Simulation summary

Compound; Symmetry; Case; lab value; Functional; Remark; Result
Pd2AuBe3; P-3m1, no. 164; -; -; r²SCAN; -; calculated band-gap energy 0.00 eV
AgIrCl6; C2, no. 5; for T = 300 K; -; r2SCAN+rVV10; -; "lattice heat conductivity 1.1 W m-1 K-1; phonon thermal conductivity of the isotopically pure crystal 1.1 W m-1 K-1; κ_ph with boundary scattering for 100 nm grains 0.92 W m-1 K-1; phononic thermal diffusivity 0.67 mm²/s; heat capacity at constant volume (C_v) 1.63 MJ/(m³ K); heat-capacity-weighted anharmonic phonon linewidth as a percentage of frequency 3.5"
Cs3CeAc2O6; C2/m, no. 12; -; -; r2SCAN+U; -; V/N 22.1 Å³/atom
Mn2Pd4GaSn; R-3m, no. 166; -; -; r²SCAN; -; "volume-normalised absorption cross-section of a small spherical particle in water over 400–700 nm 27 μm²/μm³; volume-normalised absorption cross-section of a small spherical particle in water over 700–1350 nm 5.9 μm²/μm³"
LaSeF(10-10) with a Pd(100) overlayer; -; -; -; r2SCAN+rVV10; this method failed a lab check: work of separation; interfacial work of separation 0.56 J/m^2
Rb2NaAl6F21; C2, no. 5; antisite Rb on the Na sublattice (RbNa); -; r2SCAN with HSE06 band edges; By its imaginary polar vibration the perfect crystal would distort at 0 K, and these numbers are for the undistorted form; "trap level E_t − E_v (+1/0) 2.15 eV; trap depth E_c − E_t (+1/0) 7.41 eV"
Ba4PtTi2O10; Cmce, no. 64; -; -; r2SCAN shifted to the HSE06 gap; -; "zero-frequency electronic refractive index 2.10; high-frequency relative permittivity 4.42; n at 589 nm 2.16; optical anisotropy Δn in the long-wavelength limit 0.079; double refraction for 589 nm light 0.086; reciprocal dispersive power 27"
Bi14CrO24; P1, no. 1; -; -; r²SCAN; -; "hull distance 0.0 meV atom⁻¹; atomisation energy per atom 4.03 eV per atom; ρ 8.53 g/cm³; formation energy with SOC -1.210 eV per atom"
CoNi2; Immm, no. 71; -; -; r²SCAN; -; "averaged Co self-IFC 160 N/m; averaged Ni self-IFC 165 N/m"
BaGa2As2; P2_1/c, no. 14; for T = 600 K; -; r2SCAN+rVV10; -; "percentage ratio of third-order to harmonic forces under classical thermal sampling 28; percent 4-phonon contribution to τ⁻¹ of heat-carrying phonons 9; tunnelling contribution as a percentage of thermal conductivity 16"
NbO2; C2, no. 5; for T = 600 K; -; r²SCAN; -; "phonon frequency below which 50% of the heat is carried for a grain size of 100 nm 84 cm⁻¹; phonon frequency below which 90% of the heat is carried for a grain size of 100 nm 269 cm⁻¹"
C14H38N4NiO10; P-1, no. 2; -; -; r2SCAN+rVV10; -; electron m* at 8° relative to the a axis 41 m₀
TiTaWCo; F-43m, no. 216; -; -; PBEsol; -; formation enthalpy -0.15 eV per atom
Ce2Ir3Be; R-3m, no. 166; -; -; r²SCAN; -; "magnitude of the spin contribution to the cerium magnetic moment in the presence of SOC 0.27 μ_B; total spin magnetic moment with spin-orbit coupling 0.61 μB per formula unit"
BaAu5Ge2; Immm, no. 71; -; -; r²SCAN; -; "average Bader charge of Ba 1.39 e; average Bader charge of Au -0.42 e; average Bader charge of Ge 0.35 e"
Sr3PuRe2N8; P-3m1, no. 164; -; -; r2SCAN shifted to the HSE06 gap; -; "zero-frequency electronic refractive index 2.63; high-frequency relative permittivity 6.90; n at 589 nm 2.92; optical anisotropy Δn in the long-wavelength limit 0.132; double refraction for 589 nm light 0.125; direct-transition absorption onset at α = 1 × 10⁴ cm⁻¹ 2.22 eV"
TaNb2Pt3; P4/mmm, no. 123; -; -; PBEsol; -; ρ(300 K) 10.2 μΩ·cm
Y4Zr3O12; P-1, no. 2; -; -; r²SCAN; -; "linear pressure coefficient of E_g 12.3 meV/GPa; calculated hydrostatic deformation potential of the gap (dE_g/dlnV) -2.05 eV; calculated logarithmic volume derivative of the minimum direct bandgap -2.98 eV; bulk modulus 167 GPa"
amorphous TiO2; -; Fe on Ti's site, mean over sites; -; HSE06; "this method missed its lab check; a learned potential made the glass"; "vertical transition level (-1 → -2) relative to the valence band maximum 4.12 eV; E_c − E_vert(-1→-2) 0.12 eV; vertical transition level (-2 → -1) relative to the valence band maximum 2.25 eV; E_c − E_vert(-2→-1) 2.00 eV"
KAu; Pm-3m, no. 221; -; -; r²SCAN; -; Au-5d N(E_F) per eV per Au atom 0.00
MoO2; Pnma, no. 62; -; -; r²SCAN; -; magnetic moment 0.00 μ_B/atom
YAu2; Cmcm, no. 63; -; -; r²SCAN; -; "reflectivity for light of wavelength 450 nm 43 %; reflectivity for light of wavelength 550 nm 62 %; reflectivity for light of wavelength 633 nm 70 %; reflectivity for light of wavelength 650 nm 71 %"
Ca2Pd3AgSn4; P-4m2; -; -; r²SCAN; -; formation enthalpy -0.59 eV per atom
MgTi2O4; P1, no. 1; -; MgTi2O4 (spinel, Fd-3m): density 4.05 g/cm³ (pycnometry); r2SCAN+U; -; "modulus of rigidity (G) 58.6 GPa; E-modulus 158 GPa; Poisson's ratio 0.34; ρ 3.92 g/cm³; bulk modulus 167 GPa; universal elastic anisotropy (A_U) 1.3"